Simulation summary

* BiCu2NaO4 in P4/mmm: r2SCAN+rVV10 net magnetic moment 0.00 μB per formula unit
* LaNaP4S12Sn2 in P1: SCAN total spin moment 0.00 μB/formula unit
* O4PuYb in R-3m: r2SCAN+U total magnetic moment 2.00 μB per formula unit
* O2PbPd in Imma: r2SCAN+rVV10 total spin moment per formula unit 0.00 μB